- non-crystalline Ge–As–Te (24 at.% Ge, 32 at.% As and 44 at.% Te): r2SCAN+rVV10 (remark: a learned potential made the glass; this method failed its lab check; its conductivities tend to be low) diffuson thermal conductivity (Allen-Feldman) at room temperature 0.140 W/m-K, thermal diffusivity coefficient at room temperature 0.109 mm²/s
- amorphous Sn66Zn34 oxide: r2SCAN+rVV10 (remark: a learned potential made the glass; this method failed its lab check; its conductivities tend to be low) diffuson thermal conductivity (Allen-Feldman) at room temperature 0.823 W/m-K, thermal diffusivity coefficient at room temperature 0.324 mm²/s
- non-crystalline silicon zirconium oxide (Si₀.₆₁Zr₀.₃₉O₂): r2SCAN+rVV10 (remark: a learned potential made the glass; this method failed its lab check; its conductivities tend to be low) diffuson thermal conductivity (Allen-Feldman) at room temperature 0.748 W/m-K, thermal diffusivity coefficient at room temperature 0.385 mm²/s
- non-crystalline silicon phosphorus magnesium potassium oxide (P/(Si+P+Mg+K) = 0.11, Mg/(Si+P+Mg+K) = 0.08, K/(Si+P+Mg+K) = 0.06): r2SCAN+rVV10 (remark: a learned potential made the glass; this method failed its lab check; its conductivities tend to be low) diffuson thermal conductivity (Allen-Feldman) at room temperature 0.824 W/m-K, thermal diffusivity coefficient at room temperature 0.487 mm²/s
- amorphous Sn75Ga16In9 oxide: r2SCAN+rVV10 (remark: a learned potential made the glass; this method failed its lab check; its conductivities tend to be low) diffuson thermal conductivity (Allen-Feldman) at room temperature 0.777 W/m-K, thermal diffusivity coefficient at room temperature 0.324 mm²/s
- non-crystalline Ge–Se (13 at.% Ge and 87 at.% Se): r2SCAN+rVV10 (remark: a learned potential made the glass; this method failed its lab check; its conductivities tend to be low) diffuson thermal conductivity (Allen-Feldman) at room temperature 0.126 W/m-K, thermal diffusivity coefficient at room temperature 0.0996 mm²/s
- non-crystalline Ge–Se–S (36 at.% Ge, 14 at.% Se and 50 at.% S): r2SCAN+rVV10 (remark: a learned potential made the glass; this method failed its lab check; its conductivities tend to be low) diffuson thermal conductivity (Allen-Feldman) at room temperature 0.211 W/m-K, thermal diffusivity coefficient at room temperature 0.155 mm²/s
- non-crystalline Ge–Te–S (13 at.% Ge, 37 at.% Te and 50 at.% S): r2SCAN+rVV10 (remark: a learned potential made the glass; this method failed its lab check; its conductivities tend to be low) diffuson thermal conductivity (Allen-Feldman) at room temperature 0.130 W/m-K, thermal diffusivity coefficient at room temperature 0.104 mm²/s
- non-crystalline SiYON (23.7 at.% Si, 15.1 at.% Y, 43.4 at.% O and 17.7 at.% N): r2SCAN+rVV10 (remark: a learned potential made the glass; this method failed its lab check; its conductivities tend to be low) diffuson thermal conductivity (Allen-Feldman) at room temperature 0.797 W/m-K, thermal diffusivity coefficient at room temperature 0.374 mm²/s
- amorphous Si47Al29Li17Ba7 oxide: r2SCAN+rVV10 (remark: a learned potential made the glass; this method failed its lab check; its conductivities tend to be low) diffuson thermal conductivity (Allen-Feldman) at room temperature 0.930 W/m-K, thermal diffusivity coefficient at room temperature 0.460 mm²/s
- non-crystalline Si–B–O–H (22 at.% Si, 56 at.% B, 8 at.% O and 14 at.% H, density 1.694 g/cm³): r2SCAN+rVV10 (remark: a learned potential made the glass; this method failed its lab check; its conductivities tend to be low) diffuson thermal conductivity (Allen-Feldman) at room temperature 0.504 W/m-K, thermal diffusivity coefficient at room temperature 0.296 mm²/s
- non-crystalline SiNO (atomic ratio Si:N:O = 40:40:20): r2SCAN+rVV10 (remark: a learned potential made the glass; this method failed its lab check; its conductivities tend to be low) diffuson thermal conductivity (Allen-Feldman) at room temperature 1.26 W/m-K, thermal diffusivity coefficient at room temperature 0.631 mm²/s